Computed values

[r2SCAN+rVV10] C11H11BrN2O2S (P-1): elastic stiffness C24 = 3.6 GPa, elastic stiffness C25 = -1.2 GPa, elastic stiffness C26 = -6.4 GPa, elastic stiffness C34 = -1.2 GPa, elastic stiffness C35 = 0.6 GPa, elastic stiffness C36 = 0.9 GPa
[r²SCAN] Ca2Pd2Sn3 (C2/m): elastic stiffness C46 = -1.1 GPa
[r²SCAN] Mg3In2Ga2 (P-1): elastic stiffness C24 = -6.1 GPa, elastic stiffness C25 = -4.1 GPa, elastic stiffness C26 = 0.9 GPa, elastic stiffness C34 = -3.0 GPa, elastic stiffness C35 = -0.9 GPa, elastic stiffness C36 = -1.1 GPa
[r²SCAN] RbY(SeO3)Cl2 (P-1): elastic stiffness C44 = 5.0 GPa, elastic stiffness C55 = 8.5 GPa, elastic stiffness C66 = 14.1 GPa, elastic stiffness C14 = -0.1 GPa, elastic stiffness C15 = 2.2 GPa, elastic stiffness C16 = 1.6 GPa
[r2SCAN+U+rVV10] MnH10C8O12 (P-1): elastic stiffness C11 = 75.6 GPa, elastic stiffness C12 = 43.9 GPa, elastic stiffness C13 = 20.4 GPa, elastic stiffness C22 = 67.1 GPa, elastic stiffness C23 = 29.0 GPa, elastic stiffness C33 = 51.3 GPa
[r²SCAN] calcium yttrium oxoborate (Cm): elastic stiffness C11 = 181 GPa, elastic stiffness C12 = 70.7 GPa, elastic stiffness C13 = 84.3 GPa, elastic stiffness C22 = 184 GPa, elastic stiffness C23 = 71.1 GPa, elastic stiffness C33 = 169 GPa
[r²SCAN] orthorhombic cobalt diselenide: elastic stiffness C11 = 192 GPa, elastic stiffness C12 = 65.9 GPa, elastic stiffness C13 = 56.2 GPa, elastic stiffness C22 = 173 GPa, elastic stiffness C23 = 62.7 GPa, elastic stiffness C33 = 163 GPa
[r²SCAN] La2WN4 (Fddd): elastic stiffness C44 = 13.7 GPa, elastic stiffness C55 = 35.3 GPa, elastic stiffness C66 = 24.4 GPa
[r²SCAN] CaCuTiP3O12 (R3c): elastic stiffness C11 = 212 GPa, elastic stiffness C12 = 88.5 GPa, elastic stiffness C13 = 94.0 GPa, elastic stiffness C33 = 209 GPa, elastic stiffness C44 = 60.8 GPa, elastic stiffness C14 = -5.1 GPa
[r²SCAN] La2Ca3SrSb2O12 (P1): elastic stiffness C24 = -2.1 GPa, elastic stiffness C25 = -12.1 GPa, elastic stiffness C26 = 2.6 GPa, elastic stiffness C34 = -2.9 GPa, elastic stiffness C35 = 15.4 GPa, elastic stiffness C36 = 0.0 GPa
[r²SCAN] InCu2Ho2 (P4/mbm): elastic stiffness C11 = 123 GPa, elastic stiffness C12 = 60.6 GPa, elastic stiffness C13 = 63.5 GPa, elastic stiffness C33 = 108 GPa, elastic stiffness C44 = 46.2 GPa, elastic stiffness C66 = 34.1 GPa
[r²SCAN] Ga2IrY2 (C2/m): elastic stiffness C11 = 145 GPa, elastic stiffness C12 = 71.2 GPa, elastic stiffness C13 = 56.2 GPa, elastic stiffness C22 = 140 GPa, elastic stiffness C23 = 82.4 GPa, elastic stiffness C33 = 139 GPa
[r²SCAN] TaSc2C2 (C2/c): elastic stiffness C46 = 2.1 GPa
[r²SCAN] InNa2F5 (Cmcm): elastic stiffness C11 = 103 GPa, elastic stiffness C12 = 27.4 GPa, elastic stiffness C13 = 26.9 GPa, elastic stiffness C22 = 55.0 GPa, elastic stiffness C23 = 22.2 GPa, elastic stiffness C33 = 68.3 GPa
[r2SCAN+rVV10] AuTe2S (P-1): elastic stiffness C45 = 2.7 GPa, elastic stiffness C46 = 0.3 GPa, elastic stiffness C56 = -6.4 GPa
[r²SCAN] Y3Mg2RuIr2Zn (Amm2): elastic stiffness C11 = 139 GPa, elastic stiffness C12 = 86.1 GPa, elastic stiffness C13 = 93.3 GPa, elastic stiffness C22 = 152 GPa, elastic stiffness C23 = 62.9 GPa, elastic stiffness C33 = 143 GPa
[r2SCAN+rVV10] TaMn2Se6 (C2/m): elastic stiffness C44 = 34.9 GPa, elastic stiffness C55 = 24.2 GPa, elastic stiffness C66 = 14.1 GPa, elastic stiffness C15 = 9.5 GPa, elastic stiffness C25 = -0.5 GPa, elastic stiffness C35 = 22.8 GPa
[r²SCAN] Y8CN3S4 (R-3m): elastic stiffness C11 = 228 GPa, elastic stiffness C12 = 67.6 GPa, elastic stiffness C13 = 72.9 GPa, elastic stiffness C33 = 216 GPa, elastic stiffness C44 = 96.4 GPa, elastic stiffness C14 = -16.9 GPa
[r2SCAN+U] KTi(SO4)2·H2O (P21/m): elastic stiffness C11 = 53.0 GPa, elastic stiffness C12 = 31.3 GPa, elastic stiffness C13 = 13.0 GPa, elastic stiffness C22 = 150 GPa, elastic stiffness C23 = 25.0 GPa, elastic stiffness C33 = 61.5 GPa
[r²SCAN] Zn2La3Sb3O14 (R-3m): elastic stiffness C11 = 268 GPa, elastic stiffness C12 = 103 GPa, elastic stiffness C13 = 115 GPa, elastic stiffness C33 = 300 GPa, elastic stiffness C44 = 79.7 GPa, elastic stiffness C14 = 3.4 GPa
[r2SCAN+U] CoZnP2O7 (P21/c): elastic stiffness C46 = -14.3 GPa
[r2SCAN+rVV10] RhSbTe4 (P2/m): elastic stiffness C46 = -12.2 GPa
[r²SCAN] Pt6Mg5Y (P2/m): elastic stiffness C11 = 213 GPa, elastic stiffness C12 = 101 GPa, elastic stiffness C13 = 77.2 GPa, elastic stiffness C22 = 201 GPa, elastic stiffness C23 = 89.9 GPa, elastic stiffness C33 = 227 GPa
[r²SCAN] CoZr2Ge2 (C2/m): elastic stiffness C44 = 93.9 GPa, elastic stiffness C55 = 85.8 GPa, elastic stiffness C66 = 97.1 GPa, elastic stiffness C15 = -4.0 GPa, elastic stiffness C25 = 7.1 GPa, elastic stiffness C35 = 9.9 GPa
[r²SCAN] TiSrSi3O9 (P-6c2): elastic stiffness C11 = 192 GPa, elastic stiffness C12 = 67.2 GPa, elastic stiffness C13 = 88.8 GPa, elastic stiffness C33 = 242 GPa, elastic stiffness C44 = 58.0 GPa
[r2SCAN+rVV10] AgC2O2 (P21/c): elastic stiffness C44 = 11.9 GPa, elastic stiffness C55 = 11.9 GPa, elastic stiffness C66 = 12.0 GPa, elastic stiffness C15 = 3.8 GPa, elastic stiffness C25 = -0.6 GPa, elastic stiffness C35 = 10.7 GPa
[r2SCAN+rVV10] ZrCu2Te3 (C2/m): elastic stiffness C46 = 1.7 GPa
[r²SCAN] ditantalum pentoxide (C2/m): elastic stiffness C46 = 7.0 GPa
[r²SCAN] lithium dihydrogen phosphite (Pna21): elastic stiffness C11 = 71.1 GPa, elastic stiffness C12 = 18.5 GPa, elastic stiffness C13 = 18.0 GPa, elastic stiffness C22 = 41.2 GPa, elastic stiffness C23 = 22.4 GPa, elastic stiffness C33 = 50.7 GPa
[r²SCAN] GaZn3Ti4 (Pmmm): elastic stiffness C11 = 164 GPa, elastic stiffness C12 = 95.0 GPa, elastic stiffness C13 = 95.6 GPa, elastic stiffness C22 = 173 GPa, elastic stiffness C23 = 81.1 GPa, elastic stiffness C33 = 173 GPa
[r2SCAN+U] VAl2La3O9 (C2/m): elastic stiffness C11 = 348 GPa, elastic stiffness C12 = 120 GPa, elastic stiffness C13 = 141 GPa, elastic stiffness C22 = 389 GPa, elastic stiffness C23 = 109 GPa, elastic stiffness C33 = 363 GPa
[r²SCAN] tetragonal sodium tetrahydroaluminate: elastic stiffness C11 = 44.7 GPa, elastic stiffness C12 = 11.5 GPa, elastic stiffness C13 = 10.1 GPa, elastic stiffness C33 = 34.4 GPa, elastic stiffness C44 = 13.8 GPa, elastic stiffness C66 = 16.3 GPa